Calculated properties

2H-silicon carbide (P6₃mc)
functional: r2SCAN
cell volume V: 41.31 Å³
number of formula units Z: 2

CdZnNb₂Se₇ (C2)
functional: PBEsol
cell volume V: 583.8 Å³
number of formula units Z: 2

Rb2SnPbAsBi (Cm)
functional: PET-OMat-S (machine-learned potential)
cell volume V (48 atoms): 1901 Å³

SmAlSF₄ (Cmcm)
functional: r²SCAN+rVV10
cell volume V (28 atoms): 394.0 Å³
volume per atom: 14.07 Å³